When Rh4Si3P (Pm) is calculated with DFT (r2SCAN), the Drude plasma energy ħΩ_p is 3.46 eV, the root mean square (RMS) electron velocity on the Fermi surface is 6.21 ×10⁵ m/s, the ρ_0 × λ is 26.5 ×10⁻¹⁶ Ω m², the lowest Drude plasma frequency is 1.74 eV, the maximum plasma energy ħω_p is 5.24 eV and the ρλ along the most favorable axis is 12.4 ×10⁻¹⁶ Ω m².

When NaHTe (P2₁/m, no. 11) is calculated with DFT (r2SCAN), the Debye temperature (elastic) is 164.3 K.

When ScTa₃Zr₂ (P-62m, no. 189) is calculated with SevenNet-l3i5 (machine-learned potential) (remark: without LO-TO splitting), the maximum zone-center phonon frequency (no LO-TO splitting) is 214 1/cm.

When Ba2Mn2PO3F7 (P21/c) is calculated with r2SCAN+U, the shear modulus is 23.3 GPa, the Young's modulus (Y) is 61.7 GPa, the Poisson's ratio σ is 0.32, the density is 4.43 g/cm3, the inverse volume compressibility is 55.8 GPa and the elastic anisotropy index Aᵁ is 0.40.

We ran DFT (r2SCAN) on Li₃NbO₄ (P2/c, no. 13) and found that its minimum Nb–O interatomic distance is 1.88 Å and its minimum Li–O interatomic distance is 2.06 Å.

We ran r2SCAN+rVV10 on the 121Sb Mössbauer parameters of CsAgSb₂Cl₈ (P-1, no. 2) and found that its Sb Mössbauer isomer shift with respect to InSb is -6.62 mm/s, its e²qQ for Sb is 9.57 mm/s, its Sb-site V_zz is -21.8 ×10²¹ V/m² and its η_Q(Sb) is 0.41.

When NaTlMoCl₆ (P-31c, no. 163) is calculated with r2SCAN+U+rVV10, the average electron effective mass is 7.00 m₀.

We ran DFT (r2SCAN) on MgAl₂B₂O₇ (R32, no. 155) and found that its E_f is -2.98 eV atom⁻¹.

When the (100) surface of CaZn3Fe8O16 (I-42d) is calculated with r2SCAN+U, the E_surf is 1.17 J/m2.

When K₂(N₃)Cl (P4/mbm, no. 127) is calculated with r2SCAN shifted to the HSE06 gap, the photon energy hν at the 1 per micron onset of direct absorption is 5.74 eV, the computed absorption onset relative to the band gap is 0.66 eV, the photon energy hν at the 10 per micron onset of direct absorption is 6.11 eV, the direct contribution to the absorption coefficient at 589 nm is 0.00 per μm and the ideal PCE at 0.5 μm absorber thickness (direct transitions only) is 0.0 %.

When Y₃MnPd₁₂ (P4/mmm, no. 123) is calculated with DFT (r2SCAN), the total magnetic moment per atom is 0.00 μB per atom.

We ran DFT (r2SCAN) on Y₆O₃N₂ (C2/m, no. 12) and found that its density is 5.849 g/cm3, its mean distance to the closest neighbouring atom is 2.368 Å, its lattice constant a is 5.960 Å, its length of lattice vector b is 10.32 Å, its c-axis lattice parameter is 5.970 Å and its interaxial angle β in the conventional cell is 109.5 degrees.

When the (11-26) surface of ScCrN2 (R-3m) (ending in N over ScCr, from the bulk band edges) is calculated with hybrid DFT (HSE06), the conduction band minimum below the vacuum level is 2.51 eV.

We ran r2SCAN+rVV10 on SnSe₂ (R-3m, no. 166) and found that its Sn-site V_zz is 0.092 ×10²¹ V/m², its η_Q(Sn) is 0.00, its Se-site V_zz is -8.68 ×10²¹ V/m² and its η_Q(Se) is 0.00.

We ran DFT (r2SCAN) on CaMgGe₂ (Pnma, no. 62) and found that its first-neighbor distance r(Ge–Ge) is 2.53 Å, its minimum Mg–Ge interatomic distance is 2.66 Å and its minimum Ca–Ge interatomic distance is 3.11 Å.

We ran DFT-PBEsol on Cu₂CdSnS₃Se (P1, no. 1) and found that its atomic volume is 21.5 Å³/atom.

When Ba₄IrAg (C2/c, no. 15) is calculated with DFT (r2SCAN), the (ρλ)_max (worst transport axis) is 71.7 ×10⁻¹⁶ Ω m².

We ran DFT (r2SCAN) on Sr₂PdRhN₂ (Pmmm, no. 47) and found that its bulk modulus is 101 GPa.

When KB3O5 (P21/c) is calculated with hybrid DFT (HSE06), the atomic volume is 12.3 Å³/atom.

When K₂PrErS₄ (P2/m, no. 10) is calculated with r2SCAN+rVV10, the atomic volume is 26.4 Å³/atom.

We ran r2SCAN with HSE06 band edges on a N atom occupying an O lattice site (NO) in SrO₃ (Aea2, no. 41) (Wyckoff position 4a at (0, 0, 0.47), chemical potentials set by the host's decomposition phases) and found that its formation energy for E_F in the middle of the band gap is 2.12 eV.

We ran DFT (r2SCAN) on Sc₄O₃N (Pm-3m, no. 221) (remark: metallic, and in good metals electrons carry most of the heat) and found that its κ_el at 300 K from the Wiedemann–Franz relation is 44 W/(m·K), its B/G is 1.45, its P-wave velocity V_P is 9.19 km/s, its transverse speed of sound is 5.51 km/s, its Debye velocity is 6.09 km/s, its T_Debye is 815 K and its κ_L,min is 2.3 W/(m·K).

When K2MnCl4F2 (C2/m) is calculated with r2SCAN+U, the K-site V_zz is -0.95 ×10²¹ V/m², the η_Q(K) is 0.74, the magnitude of the K quadrupole coupling constant is 1.38 MHz, the highest-frequency K NQR line is 0.749 MHz, the Mn-site V_zz is -4.79 ×10²¹ V/m² and the η_Q(Mn) is 0.01.

When Cs₃PdAu₂Br₉ (P-3m1, no. 164) is calculated with r2SCAN+rVV10, the average Cs Bader charge is 0.85 e, the average Pd Bader charge is 0.53 e, the average Au Bader charge is 0.43 e and the average Br Bader charge is -0.44 e.